{"compound": "4H-SiC, doped with 10^18.4 cm⁻³ Al, grown at 1500 °C with anion share 1", "method": "VASP (PBEsol with hybrid band edges)", "log10 of the holes per cm³": 16.17, "log10 of the compensating charge per cm³": 14.03, "supersaturation [eV]": -0.541}
{"compound": "WS2, doped with 10^20.7 cm⁻³ Nb, grown at 1100 °C with anion share 0.8", "method": "HSE06 defect energies with mass action", "log10 of the holes per cm³": 20.70, "log10 of the solubility per cm³": 20.66, "supersaturation [eV]": 0.0325}